- cubic perovskite SrTiO<sub>3</sub>: r²SCAN shifted to the HSE06 gap threshold energy for direct absorption of 10 per micrometer 4.06 eV, direct absorption coefficient at 589 nm 0.00 per μm, ideal solar conversion efficiency of a 0.5 micron thick PV cell without phonon-assisted absorption 0.4 %
- Pd<sub>4</sub>Au<sub>2</sub>Cu<sub>5</sub> (space group C2/m), (100) slab, d<sub>slab</sub> = 19.2 Å: r²SCAN mean nearest-neighbor separation 2.604 angstrom, vertical distance between the film's topmost and bottommost nuclei 18.22 angstrom, shortest nearest-neighbor distance 2.442 angstrom
- KYbAsS<sub>4</sub> (space group P2<sub>1</sub>/m): r²SCAN+rVV10 potassium electric field gradient (V<sub>zz</sub>) 0.97 ×10²¹ V/m², K-site field-gradient asymmetry parameter 0.04, modulus of the potassium nuclear quadrupole coupling e²Qq/h 1.41 MHz, highest ν<sub>NQR</sub>(K) 0.705 MHz, arsenic electric field gradient (V<sub>zz</sub>) -0.72 ×10²¹ V/m², As-site field-gradient asymmetry parameter 0.06
- Si<sub>24.9</sub>Al<sub>15.3</sub>O<sub>34.1</sub>N<sub>25.7</sub> glass: r²SCAN with HSE06's shift (remark: a learned potential made the glass) theoretical Tauc band gap 5.382 eV, refractive index at a wavelength of 633 nm 1.789
- Mn<sub>3</sub>FeN (space group Cmmm): r²SCAN minimum Mn–N interatomic distance 1.93 angstrom, minimum Fe–Fe interatomic distance 2.63 angstrom
- monoclinic ZrO2 (space group P21/c), Al on Zr's site next to Mg on Zr's site: HSE06 (remark: shallow levels aren't counted) lowest stable charge state q<sub>min</sub> -3 e
- malayaite (CaSnSiO<sub>5</sub>): HSE06 theoretical min. direct gap 5.43 eV, theoretical E<sub>g</sub>^SOC 5.33 eV
- Au<sub>4</sub>Ga<sub>3</sub> (space group I4/mmm): r²SCAN volume per atom 17.4 Å^3/atom
- NaLiCeF<sub>6</sub> (space group P-31c): r²SCAN + SOC spin splitting of the valence band 0.00 meV, α (VB spin splitting) 0.00 eV Å, spin splitting of the conduction band 0.00 meV, spin-splitting parameter α of the conduction band 0.00 eV Å
- Zr<sub>3</sub>Pd<sub>2</sub>Al (space group P4/mmm), Ta replacing Zr (Ta<sub>Zr</sub>) (next to 4 Al, 4 Pd and 4 Zr), 1 out of 12: vdW-DF3-opt2 electronic DOS in a window of about ±0.4 eV centered on the Fermi energy 0.887 states/eV per atom
- topaz-OH (Al<sub>2</sub>SiO<sub>4</sub>(OH)<sub>2</sub>) (space group Pnma): r²SCAN0 formation energy per atom -2.67 eV atom⁻¹
- NaBaIrH6 (space group F-43m), holes: HSE06 + SOC (remark: The holes are so heavy that they may hop rather than move in bands, which the calculation assumes) thermopower S with 1e+18 carriers/cm³ at 900 K 837 μV K⁻¹, thermopower S with 1e+19 carriers/cm³ at 900 K 639 μV K⁻¹, thermopower S with 1e+20 carriers/cm³ at 900 K 440 μV K⁻¹, thermopower S with 1e+21 carriers/cm³ at 900 K 238 μV K⁻¹
- cinnabar-type HgSe: HSE06+D3(BJ) absorption edge at α = 10 μm⁻¹ 2.667 eV, optical reflectance for 589 nm light 31.37 %, RI at 589 nm 3.541, imaginary refractive index (589 nm) 0.133, RI at 193 nm 1.232, imaginary refractive index (193 nm) 2.075; vs experiment: HgSe (F-43m): refractive index = 3.46 (at 589 nm)
- LaRuSi3 (space group I4mm): r²SCAN lanthanum electric field gradient (V<sub>zz</sub>) 2.45 ×10²¹ V/m², La-site field-gradient asymmetry parameter 0.00, modulus of the lanthanum nuclear quadrupole coupling e²Qq/h 12.2 MHz, highest ν<sub>NQR</sub>(La) 2.62 MHz, ruthenium electric field gradient (V<sub>zz</sub>) -2.60 ×10²¹ V/m², Ru-site field-gradient asymmetry parameter 0.00
- Sc<sub>3</sub>SeTe<sub>2</sub> (space group Immm): MACE-MPA-0 (machine-learned potential) volume per atom 23.8 Å^3/atom
- Sc<sub>6</sub>CrGa<sub>2</sub> (space group P-62m): r²SCAN interband contribution to ε<sub>2</sub> at 0.5 eV 23, interband contribution to ε<sub>2</sub> at 0.75 eV 26, interband contribution to ε<sub>2</sub> at 1 eV 32, interband contribution to ε<sub>2</sub> at 1.25 eV 28, interband contribution to ε<sub>2</sub> at 1.5 eV 19, interband contribution to ε<sub>2</sub> at 2 eV 13
- Hf<sub>2</sub>TaGa<sub>2</sub> (space group P4/mbm): r²SCAN theoretical E<sub>g</sub>^SOC 0.00 eV
- WSO2 (space group Cmmm): PET-MAD-S 1.6 (machine-learned potential) volume per atom 18.2 Å^3/atom
- pyrite-type SnO<sub>2</sub> (space group Pa-3), native O interstitial (O<sub>i</sub>): r²SCAN with HSE06 band edges N<sub>unpaired</sub> (q = +2) 2, N<sub>unpaired</sub> (q = +1) 1, N<sub>unpaired</sub> (q = 0) 0.00
- V<sub>3</sub>FeCo<sub>4</sub> (space group Amm2): r²SCAN g(E<sub>F</sub>) 0.58 per eV per atom
- Co(VO)<sub>2</sub>(PO<sub>4</sub>)<sub>2</sub>·4H<sub>2</sub>O (space group P-1): HSE06 theoretical band-gap energy 4.09 eV
- BiIrS (space group P213), As on S's site, in the growth that favours it most: r²SCAN with HSE06 band edges E<sub>f</sub>(q = 0, E<sub>F</sub> = E<sub>VBM</sub>) 1.46 eV, E<sub>f</sub>(q = -1, E<sub>F</sub> = E<sub>VBM</sub>) 1.49 eV
- Zr<sub>2</sub>MoGe<sub>2</sub> (space group P4/mbm): HSE06 volume per atom 17.7 Å^3/atom
- Ge<sub>2</sub>Sn<sub>4</sub>SiC (space group Amm2), uniaxial strain ε = -1.6% along [100]: r²SCAN volume per atom 24.9 Å^3/atom
- C<sub>8</sub>H<sub>10</sub>N<sub>4</sub>O<sub>2</sub> (space group P2<sub>1</sub>/c): r²SCAN+rVV10 constant-volume specific heat (Cv, 298 K) 1.15 kJ/(kg K)
- K<sub>3</sub>NaMoWO<sub>8</sub> (space group P3m1), +1% strain along [11-20], no Poisson relaxation: PBEsol (remark: doubtful: the cells may differ in a second way, such as a distortion that only some of them made, so their differences needn't come from the stated change) lowest q = 0 optical phonon frequency ν<sub>opt</sub> (minus sign if imaginary) -32.12 cm^-1
- CuAgSb (space group I4/mmm), Mössbauer signal from 121Sb nuclei: r²SCAN δ(Sb) relative to InSb -0.93 mm/s, eQV_zz(Sb) 1.72 mm/s, antimony electric field gradient (V<sub>zz</sub>) -3.91 ×10²¹ V/m², Sb-site field-gradient asymmetry parameter 0.00
- RhPd<sub>14</sub>Zn (space group Amm2): r²SCAN Rh 4d PDOS at E<sub>F</sub> (states/eV/Rh atom) 1.39, Pd 4d PDOS at E<sub>F</sub> (states/eV/Pd atom) 1.04, Zn 3d PDOS at E<sub>F</sub> (states/eV/Zn atom) 0.008
- Ba4N2ClI (space group R-3m): PBEsol elastic stiffness constant C<sub>13</sub> 29.35 GPa, elastic stiffness constant C<sub>33</sub> 79.95 GPa, elastic stiffness constant C<sub>44</sub> 22.05 GPa, polycrystalline Poisson's ratio ν (Hill average) 0.307, v<sub>L</sub> (polycrystal) 3.570 km s⁻¹, aggregate shear-wave velocity V<sub>S</sub> 1.885 km s⁻¹
- Y<sub>4</sub>Ag<sub>2</sub>InAl (space group R-3m): r²SCAN g(E<sub>F</sub>) 0.60 per eV per atom
- CsNp(PO<sub>4</sub>)<sub>2</sub> (space group P-3), temperature: 300 K: r²SCAN grain-interior phonon thermal conductivity parallel to c at 100 nm grain size 0.49 W/mK
- kesterite Ag<sub>2</sub>ZnSnTe<sub>4</sub>, temperature: 300: r²SCAN largest principal value of the r2SCAN BTE lattice thermal conductivity tensor at 300 K 1.78 W/mK, lattice contribution to the thermal conductivity at 300 K (directional average, single isotope per element, r2SCAN + BTE) 1.74 W/mK, 4-phonon to total scattering rate ratio for heat-carrying modes (phonon BTE, r2SCAN, 300 K) 25.3 %, cutoff MFP giving half of the total lattice thermal conductivity at 300 K by the BTE with the r2SCAN meta-GGA 118.1 nm, aa component of the lattice thermal conductivity tensor at 300 K (BTE with r2SCAN force constants) 1.71 W/mK, BTE-calculated b-direction phonon thermal conductivity κ<sub>ph</sub> at 300 K in r2SCAN 1.71 W/mK